[r2SCAN] F7 Pu1 Tc1 (P2_1): distance to the next valence band of its spin = 0.00 eV, distance to the valence top of the other spin = 1.95 eV